Computed values

Calculations on Sr2Ag3Al [Cm] with DFT-PBEsol yield a unit cell volume (12 atoms) of 292.3 Å³. With DFT-HSE06, we obtain for Mg3Y2Sc [P4/mmm] a volume of the conventional unit cell of 157.7 Å³, a number of formula units Z of 1 and a volume per atom of 26.28 Å³. Calculations on C16H8O10Sc2 [I4122] with r²SCAN+rVV10 yield a cell volume of 2942 Å³, a number of formula units Z of 4 and a volume per atom of 20.43 Å³. With PBE+U, we obtain for MnCu4Ni3O8 [R-3m] a conventional cell volume (hexagonal axes, 48 atoms) of 466.6 Å³. With r²SCAN+rVV10, we obtain for Cu2HgRuSe4 [P2_1] a conventional cell volume (Z = 10) of 1541 Å³. With DFT-r2SCAN, we obtain for Al2B3N5 [R3m] a unit cell volume (hexagonal axes) of 230.6 Å³ and a number of atoms in the cell of 30. Calculations on MgZnO2 [P3m1] with rigid-ion Morse (force field) yield a unit-cell volume (8 atoms) of 94.75 Å³. Calculations on BPO4 [C222_1] with DFT-r2SCAN yield a unit cell volume of 245.3 Å³ and a number of atoms in the cell of 24. Calculations on MgCd4STe4 [I-4m2] with DFT-r2SCAN yield a unit cell volume (20 atoms) of 655.5 Å³. Calculations on CsLiSeO4 [F-43m] with MACE-MPA-0 (machine-learned potential) yield a unit cell volume of 566.9 Å³ and a number of formula units Z of 4. Calculations on BaSrBi [F-43m] with r²SCAN+rVV10 yield a cell volume (Z = 4) of 538.7 Å³. Calculations on CeNi3B2 [P6/mmm] with PET-OMat-S (machine-learned potential) yield a volume of the conventional unit cell (6 atoms) of 68.81 Å³ and a volume per atom of 11.47 Å³. With SevenNet-0 (machine-learned potential), we obtain for NiSb2O6 [Cmmm] a volume of the conventional unit cell of 422.8 Å³ and a number of formula units Z of 4. Calculations on SnSi2O5 [Pna2_1] with r²SCAN+rVV10 yield a cell volume V (32 atoms) of 444.8 Å³ and a volume per atom of 13.90 Å³. With SevenNet-l3i5 (machine-learned potential), we obtain for GeC [Pnnm] a conventional cell volume (Z = 4) of 103.1 Å³ and a volume per atom of 12.89 Å³. With DFT-r2SCAN, we obtain for LuYAl2O6 [Imm2] a cell volume V of 200.3 Å³ and a number of atoms in the cell of 20. With PBE+D4, we obtain for wurtzite CdS [P63mc] a volume of the conventional unit cell (Z = 2) of 100.7 Å³. Calculations on LuScTa2O8 [P2] with SevenNet-0 (machine-learned potential) yield a unit cell volume (12 atoms) of 148.2 Å³ and a volume per atom of 12.35 Å³. Calculations on Ga3AlN3As [P3m1] with r²SCAN+SOC yield a unit cell volume of 108.4 Å³ and a number of formula units Z of 1. Calculations on rocksalt CoO [Fm-3m] with DFT-r2SCAN yield a unit cell volume (8 atoms) of 74.62 Å³. With DFT-r2SCAN, we obtain for Sc2GeN [P63/mmc] a cell volume V of 122.7 Å³, a number of formula units Z of 2 and a volume per atom of 15.34 Å³. With DFT-r2SCAN, we obtain for Y2ZnSnO6 [C2/m] a unit cell volume (20 atoms) of 248.8 Å³. Calculations on ZnPbSi4N2 [P-6m2] with rVV10 yield a cell volume V of 136.6 Å³ and a number of formula units Z of 1. Calculations on Ca2Al2SiO6(OH)2 [I-42m] with DFT-r2SCAN yield a unit cell volume (60 atoms) of 685.2 Å³. Calculations on InGa2NAs2 [P3m1] with SevenNet-l3i5 (machine-learned potential) yield a unit cell volume of 126.5 Å³ and a number of atoms in the cell of 6. Calculations on CePt [Cmcm] with DFT-HSE06 yield a volume of the unit cell of 196.6 Å³ and a number of atoms in the cell of 8. With DFT-HSE06, we obtain for TiCo6Si5 [Cmmm] a unit cell volume of 261.2 Å³, a number of formula units Z of 2 and a volume per atom of 10.88 Å³. With DFT-r2SCAN, we obtain for Mg5Pd6Au [Immm] a unit cell volume (Z = 2) of 376.3 Å³ and a volume per atom of 15.68 Å³. Calculations on SiS2 [P4_2/nmc] with r²SCAN+D3(BJ) yield a unit cell volume (6 atoms) of 124.2 Å³. With DFT-r2SCAN, we obtain for Fe5GaP [P4/mmm] a unit cell volume of 86.73 Å³ and a number of atoms in the cell of 7. With r²SCAN+rVV10, we obtain for zincblende MnTe a unit cell volume of 246.8 Å³ and a number of formula units Z of 4. Calculations on LiRaSeF [R-3m] with r²SCAN+rVV10 yield a cell volume V (hexagonal axes, Z = 6) of 589.2 Å³.